First-principles data

According to HSE06 + spin-orbit coupling, holes in Cd2TeSe [P3m1] has an absolute Seebeck coefficient S(T = 300 K) at doping level N = 1e+18 cm⁻³ of 393 uV/K, an absolute Seebeck coefficient S(T = 300 K) at doping level N = 1e+19 cm⁻³ of 208 uV/K, an absolute Seebeck coefficient S(T = 300 K) at doping level N = 1e+20 cm⁻³ of 80 uV/K and an absolute Seebeck coefficient S(T = 300 K) at doping level N = 1e+21 cm⁻³ of 25 uV/K. At the r2SCAN + spin-orbit coupling level, holes in KBrF6 [R-3m] shows an absolute Seebeck coefficient S(T = 300 K) at doping level N = 1e+18 cm⁻³ of 710 uV/K, an absolute Seebeck coefficient S(T = 300 K) at doping level N = 1e+19 cm⁻³ of 512 uV/K, an absolute Seebeck coefficient S(T = 300 K) at doping level N = 1e+20 cm⁻³ of 317 uV/K and an absolute Seebeck coefficient S(T = 300 K) at doping level N = 1e+21 cm⁻³ of 141 uV/K. At the r2SCAN + spin-orbit coupling level, electron transport in Be2Si2As3P [C2, #5] shows an absolute Seebeck coefficient S(T = 300 K) at doping level N = 1e+18 cm⁻³ of -441 uV/K, an absolute Seebeck coefficient S(T = 300 K) at doping level N = 1e+19 cm⁻³ of -253 uV/K, an absolute Seebeck coefficient S(T = 300 K) at doping level N = 1e+20 cm⁻³ of -110 uV/K and an absolute Seebeck coefficient S(T = 300 K) at doping level N = 1e+21 cm⁻³ of -38 uV/K. According to r2SCAN + spin-orbit coupling, electron transport in Er2O2Se [P-3m1, #164] has an absolute Seebeck coefficient S(T = 300 K) at doping level N = 1e+18 cm⁻³ of -496 uV/K, an absolute Seebeck coefficient S(T = 300 K) at doping level N = 1e+19 cm⁻³ of -300 uV/K, an absolute Seebeck coefficient S(T = 300 K) at doping level N = 1e+20 cm⁻³ of -130 uV/K and an absolute Seebeck coefficient S(T = 300 K) at doping level N = 1e+21 cm⁻³ of -38 uV/K. According to HSE06 + spin-orbit coupling, hole carriers in double perovskite NaLaMgTeO6 has an absolute Seebeck coefficient S(T = 300 K) at doping level N = 1e+18 cm⁻³ of 703 uV/K, an absolute Seebeck coefficient S(T = 300 K) at doping level N = 1e+19 cm⁻³ of 505 uV/K, an absolute Seebeck coefficient S(T = 300 K) at doping level N = 1e+20 cm⁻³ of 310 uV/K and an absolute Seebeck coefficient S(T = 300 K) at doping level N = 1e+21 cm⁻³ of 138 uV/K. According to r2SCAN + spin-orbit coupling, hole carriers in Ag3SbSe2S2 [C2, #5] (remark: The undoped crystal's own electrons and holes change the coefficient by 10 μV/K or more up to 10¹⁸ per cm³ at 600 K and up to 10¹⁹ at 900 K, and the second set's often at heavier doping and lower temperature too. Those values, of which some even have their sign reversed, hang on the gap, and on giving electrons and holes the same relaxation time. r2SCAN usually makes a gap too narrow. HSE06 gives these bands a gap of 1.07 eV) has an absolute Seebeck coefficient S(T = 300 K) at doping level N = 1e+18 cm⁻³ of 448 uV/K, an absolute Seebeck coefficient S(T = 300 K) at doping level N = 1e+19 cm⁻³ of 257 uV/K, an absolute Seebeck coefficient S(T = 300 K) at doping level N = 1e+20 cm⁻³ of 119 uV/K and an absolute Seebeck coefficient S(T = 300 K) at doping level N = 1e+21 cm⁻³ of 77 uV/K. According to HSE06 + spin-orbit coupling, hole carriers in LuPdAs [P-62m, #189] has an absolute Seebeck coefficient S(T = 300 K) at doping level N = 1e+18 cm⁻³ of -6 uV/K, an absolute Seebeck coefficient S(T = 300 K) at doping level N = 1e+19 cm⁻³ of -6 uV/K, an absolute Seebeck coefficient S(T = 300 K) at doping level N = 1e+20 cm⁻³ of -1 uV/K and an absolute Seebeck coefficient S(T = 300 K) at doping level N = 1e+21 cm⁻³ of 23 uV/K. At the HSE06 + spin-orbit coupling level, electrons in BiGa2O2(AsO4) [C2/c] shows an absolute Seebeck coefficient S(T = 300 K) at doping level N = 1e+18 cm⁻³ of -430 uV/K, an absolute Seebeck coefficient S(T = 300 K) at doping level N = 1e+19 cm⁻³ of -238 uV/K, an absolute Seebeck coefficient S(T = 300 K) at doping level N = 1e+20 cm⁻³ of -83 uV/K and an absolute Seebeck coefficient S(T = 300 K) at doping level N = 1e+21 cm⁻³ of -18 uV/K. According to r2SCAN + spin-orbit coupling, hole carriers in PbZrO4 [I41md, #109] has an absolute Seebeck coefficient S(T = 300 K) at doping level N = 1e+18 cm⁻³ of 577 uV/K, an absolute Seebeck coefficient S(T = 300 K) at doping level N = 1e+19 cm⁻³ of 380 uV/K, an absolute Seebeck coefficient S(T = 300 K) at doping level N = 1e+20 cm⁻³ of 191 uV/K and an absolute Seebeck coefficient S(T = 300 K) at doping level N = 1e+21 cm⁻³ of 59 uV/K. At the r2SCAN + spin-orbit coupling level, electron transport in SrGeWO6 [P312, #149] shows an absolute Seebeck coefficient S(T = 300 K) at doping level N = 1e+18 cm⁻³ of -510 uV/K, an absolute Seebeck coefficient S(T = 300 K) at doping level N = 1e+19 cm⁻³ of -314 uV/K, an absolute Seebeck coefficient S(T = 300 K) at doping level N = 1e+20 cm⁻³ of -140 uV/K and an absolute Seebeck coefficient S(T = 300 K) at doping level N = 1e+21 cm⁻³ of -35 uV/K. According to HSE06 + spin-orbit coupling, electron transport in MgPSeS2 [C2/m, #12] has an absolute Seebeck coefficient S(T = 300 K) at doping level N = 1e+18 cm⁻³ of -538 uV/K, an absolute Seebeck coefficient S(T = 300 K) at doping level N = 1e+19 cm⁻³ of -342 uV/K, an absolute Seebeck coefficient S(T = 300 K) at doping level N = 1e+20 cm⁻³ of -162 uV/K and an absolute Seebeck coefficient S(T = 300 K) at doping level N = 1e+21 cm⁻³ of -44 uV/K. According to HSE06 + spin-orbit coupling, electron transport in antiperovskite Rb3OBr has an absolute Seebeck coefficient S(T = 300 K) at doping level N = 1e+18 cm⁻³ of -368 uV/K, an absolute Seebeck coefficient S(T = 300 K) at doping level N = 1e+19 cm⁻³ of -181 uV/K and an absolute Seebeck coefficient S(T = 300 K) at doping level N = 1e+20 cm⁻³ of -53 uV/K. At the HSE06 + spin-orbit coupling level, hole carriers in MgSiAsP [I212121, #24] shows an absolute Seebeck coefficient S(T = 300 K) at doping level N = 1e+18 cm⁻³ of 400 uV/K, an absolute Seebeck coefficient S(T = 300 K) at doping level N = 1e+19 cm⁻³ of 224 uV/K, an absolute Seebeck coefficient S(T = 300 K) at doping level N = 1e+20 cm⁻³ of 130 uV/K and an absolute Seebeck coefficient S(T = 300 K) at doping level N = 1e+21 cm⁻³ of 77 uV/K. According to HSE06 + spin-orbit coupling, electrons in Sr2Te3O8 [C2/c] has an absolute Seebeck coefficient S(T = 300 K) at doping level N = 1e+18 cm⁻³ of -634 uV/K, an absolute Seebeck coefficient S(T = 300 K) at doping level N = 1e+19 cm⁻³ of -436 uV/K and an absolute Seebeck coefficient S(T = 300 K) at doping level N = 1e+20 cm⁻³ of -241 uV/K. At the r2SCAN + spin-orbit coupling level, electron transport in Ba(OH)Br·2H2O [P4/nmm, #129] shows an absolute Seebeck coefficient S(T = 300 K) at doping level N = 1e+18 cm⁻³ of -479 uV/K, an absolute Seebeck coefficient S(T = 300 K) at doping level N = 1e+19 cm⁻³ of -284 uV/K, an absolute Seebeck coefficient S(T = 300 K) at doping level N = 1e+20 cm⁻³ of -104 uV/K and an absolute Seebeck coefficient S(T = 300 K) at doping level N = 1e+21 cm⁻³ of -21 uV/K. According to HSE06 + spin-orbit coupling, holes in Ca3Al2Ge2 [Immm] has an absolute Seebeck coefficient S(T = 300 K) at doping level N = 1e+20 cm⁻³ of -1 uV/K and an absolute Seebeck coefficient S(T = 300 K) at doping level N = 1e+21 cm⁻³ of -4 uV/K. At the r2SCAN + spin-orbit coupling level, electron transport in K2Se3 [Cmc21, #36] (remark: The undoped crystal's own electrons and holes change the coefficient by 10 μV/K or more up to 10¹⁸ per cm³ at 900 K, and the second set's often at heavier doping and lower temperature too. Those values hang on the gap, and on giving electrons and holes the same relaxation time. r2SCAN usually makes a gap too narrow. HSE06 gives these bands a gap of 1.49 eV) shows an absolute Seebeck coefficient S(T = 300 K) at doping level N = 1e+18 cm⁻³ of -488 uV/K, an absolute Seebeck coefficient S(T = 300 K) at doping level N = 1e+19 cm⁻³ of -293 uV/K, an absolute Seebeck coefficient S(T = 300 K) at doping level N = 1e+20 cm⁻³ of -122 uV/K and an absolute Seebeck coefficient S(T = 300 K) at doping level N = 1e+21 cm⁻³ of -20 uV/K. According to HSE06 + spin-orbit coupling, hole carriers in AgBiSnS3 [P21/m, #11] has an absolute Seebeck coefficient S(T = 300 K) at doping level N = 1e+18 cm⁻³ of 515 uV/K, an absolute Seebeck coefficient S(T = 300 K) at doping level N = 1e+19 cm⁻³ of 319 uV/K, an absolute Seebeck coefficient S(T = 300 K) at doping level N = 1e+20 cm⁻³ of 142 uV/K and an absolute Seebeck coefficient S(T = 300 K) at doping level N = 1e+21 cm⁻³ of 47 uV/K. At the HSE06 + spin-orbit coupling level, hole carriers in Tl2HgSnTe4 [I-42m, #121] shows an absolute Seebeck coefficient S(T = 300 K) at doping level N = 1e+18 cm⁻³ of 395 uV/K, an absolute Seebeck coefficient S(T = 300 K) at doping level N = 1e+19 cm⁻³ of 205 uV/K, an absolute Seebeck coefficient S(T = 300 K) at doping level N = 1e+20 cm⁻³ of 62 uV/K and an absolute Seebeck coefficient S(T = 300 K) at doping level N = 1e+21 cm⁻³ of 32 uV/K. At the HSE06 + spin-orbit coupling level, hole carriers in SbSe [Imm2, #44] shows an absolute Seebeck coefficient S(T = 300 K) at doping level N = 1e+18 cm⁻³ of 99 uV/K, an absolute Seebeck coefficient S(T = 300 K) at doping level N = 1e+19 cm⁻³ of 187 uV/K, an absolute Seebeck coefficient S(T = 300 K) at doping level N = 1e+20 cm⁻³ of 73 uV/K and an absolute Seebeck coefficient S(T = 300 K) at doping level N = 1e+21 cm⁻³ of 36 uV/K. At the HSE06 + spin-orbit coupling level, electrons in TaNiAs [Pnma] shows an absolute Seebeck coefficient S(T = 300 K) at doping level N = 1e+18 cm⁻³ of 33 uV/K, an absolute Seebeck coefficient S(T = 300 K) at doping level N = 1e+19 cm⁻³ of 27 uV/K, an absolute Seebeck coefficient S(T = 300 K) at doping level N = 1e+20 cm⁻³ of -31 uV/K and an absolute Seebeck coefficient S(T = 300 K) at doping level N = 1e+21 cm⁻³ of -40 uV/K. At the r2SCAN + spin-orbit coupling level, holes in CaV2O6 [C2/m] shows an absolute Seebeck coefficient S(T = 300 K) at doping level N = 1e+18 cm⁻³ of 756 uV/K, an absolute Seebeck coefficient S(T = 300 K) at doping level N = 1e+19 cm⁻³ of 558 uV/K, an absolute Seebeck coefficient S(T = 300 K) at doping level N = 1e+20 cm⁻³ of 361 uV/K and an absolute Seebeck coefficient S(T = 300 K) at doping level N = 1e+21 cm⁻³ of 170 uV/K. According to r2SCAN + spin-orbit coupling, electron transport in Na2HPO4·H2O [P-1, #2] has an absolute Seebeck coefficient S(T = 300 K) at doping level N = 1e+18 cm⁻³ of -406 uV/K, an absolute Seebeck coefficient S(T = 300 K) at doping level N = 1e+19 cm⁻³ of -215 uV/K and an absolute Seebeck coefficient S(T = 300 K) at doping level N = 1e+20 cm⁻³ of -69 uV/K. At the HSE06 + spin-orbit coupling level, hole carriers in La2Te2S [Cmc21, #36] shows an absolute Seebeck coefficient S(T = 300 K) at doping level N = 1e+18 cm⁻³ of 538 uV/K, an absolute Seebeck coefficient S(T = 300 K) at doping level N = 1e+19 cm⁻³ of 343 uV/K, an absolute Seebeck coefficient S(T = 300 K) at doping level N = 1e+20 cm⁻³ of 171 uV/K and an absolute Seebeck coefficient S(T = 300 K) at doping level N = 1e+21 cm⁻³ of 52 uV/K. According to HSE06 + spin-orbit coupling, electron transport in GaAlSbAs [R3m, #160] has an absolute Seebeck coefficient S(T = 300 K) at doping level N = 1e+18 cm⁻³ of -113 uV/K and an absolute Seebeck coefficient S(T = 300 K) at doping level N = 1e+19 cm⁻³ of -49 uV/K. At the HSE06 + spin-orbit coupling level, hole carriers in Sr6BiAl(BO3)6 [R-3, #148] shows an absolute Seebeck coefficient S(T = 300 K) at doping level N = 1e+18 cm⁻³ of 699 uV/K, an absolute Seebeck coefficient S(T = 300 K) at doping level N = 1e+19 cm⁻³ of 501 uV/K, an absolute Seebeck coefficient S(T = 300 K) at doping level N = 1e+20 cm⁻³ of 302 uV/K and an absolute Seebeck coefficient S(T = 300 K) at doping level N = 1e+21 cm⁻³ of 101 uV/K. At the r2SCAN + spin-orbit coupling level, hole carriers in tetragonal scheelite LuNbO4 shows an absolute Seebeck coefficient S(T = 300 K) at doping level N = 1e+18 cm⁻³ of 725 uV/K, an absolute Seebeck coefficient S(T = 300 K) at doping level N = 1e+19 cm⁻³ of 527 uV/K, an absolute Seebeck coefficient S(T = 300 K) at doping level N = 1e+20 cm⁻³ of 333 uV/K and an absolute Seebeck coefficient S(T = 300 K) at doping level N = 1e+21 cm⁻³ of 163 uV/K. At the r2SCAN + spin-orbit coupling level, electron transport in Na2SrP4O12 [P4/nbm, #125] shows an absolute Seebeck coefficient S(T = 300 K) at doping level N = 1e+18 cm⁻³ of -406 uV/K, an absolute Seebeck coefficient S(T = 300 K) at doping level N = 1e+19 cm⁻³ of -215 uV/K and an absolute Seebeck coefficient S(T = 300 K) at doping level N = 1e+20 cm⁻³ of -68 uV/K. At the r2SCAN + spin-orbit coupling level, hole carriers in RbSrPO4 [Pnma, #62] shows an absolute Seebeck coefficient S(T = 300 K) at doping level N = 1e+18 cm⁻³ of 678 uV/K, an absolute Seebeck coefficient S(T = 300 K) at doping level N = 1e+19 cm⁻³ of 481 uV/K, an absolute Seebeck coefficient S(T = 300 K) at doping level N = 1e+20 cm⁻³ of 289 uV/K and an absolute Seebeck coefficient S(T = 300 K) at doping level N = 1e+21 cm⁻³ of 136 uV/K. According to r2SCAN + spin-orbit coupling, holes in PbSnS3 [Pnma] (remark: The undoped crystal's own electrons and holes change the coefficient by 10 μV/K or more up to 10¹⁸ per cm³ at 900 K, and the second set's often at heavier doping and lower temperature too. Those values hang on the gap, and on giving electrons and holes the same relaxation time. r2SCAN usually makes a gap too narrow. HSE06 gives these bands a gap of 1.56 eV) has an absolute Seebeck coefficient S(T = 300 K) at doping level N = 1e+18 cm⁻³ of 530 uV/K, an absolute Seebeck coefficient S(T = 300 K) at doping level N = 1e+19 cm⁻³ of 333 uV/K, an absolute Seebeck coefficient S(T = 300 K) at doping level N = 1e+20 cm⁻³ of 147 uV/K and an absolute Seebeck coefficient S(T = 300 K) at doping level N = 1e+21 cm⁻³ of 23 uV/K. According to HSE06 + spin-orbit coupling, hole carriers in CsSH [I4/m, #87] has an absolute Seebeck coefficient S(T = 300 K) at doping level N = 1e+18 cm⁻³ of 597 uV/K, an absolute Seebeck coefficient S(T = 300 K) at doping level N = 1e+19 cm⁻³ of 401 uV/K, an absolute Seebeck coefficient S(T = 300 K) at doping level N = 1e+20 cm⁻³ of 222 uV/K and an absolute Seebeck coefficient S(T = 300 K) at doping level N = 1e+21 cm⁻³ of 108 uV/K. According to r2SCAN + spin-orbit coupling, electrons in Na3TaF8 [C2/c] (remark: The electrons are so heavy that they may hop rather than move in bands, which the calculation assumes) has an absolute Seebeck coefficient S(T = 300 K) at doping level N = 1e+18 cm⁻³ of -755 uV/K, an absolute Seebeck coefficient S(T = 300 K) at doping level N = 1e+19 cm⁻³ of -557 uV/K, an absolute Seebeck coefficient S(T = 300 K) at doping level N = 1e+20 cm⁻³ of -359 uV/K and an absolute Seebeck coefficient S(T = 300 K) at doping level N = 1e+21 cm⁻³ of -167 uV/K.